half-Heusler IrZrSb was studied in r2SCAN+rVV10, where its magnetic moment equals 0.00 μB/formula unit.